{"compound": "BaAgGa", "space_group": "C2/m", "method": "DFT-r2SCAN", "Bader partial charge averaged over Ba sites [e]": 1.19, "Bader partial charge averaged over Ag sites [e]": -0.70, "Bader partial charge averaged over Ga sites [e]": -0.49}
{"compound": "Mg2Zn6Ga", "space_group": "P-3m1, no. 164", "method": "DFT-r2SCAN", "electric field gradient Vzz at Mg [×10²¹ V/m²]": 0.76, "EFG asymmetry (Mg)": 0.00, "magnitude of the Mg quadrupole coupling constant [MHz]": 3.64, "highest pure quadrupole resonance frequency of magnesium [MHz]": 1.09, "electric field gradient Vzz at Zn [×10²¹ V/m²]": -1.50, "EFG asymmetry (Zn)": 0.19}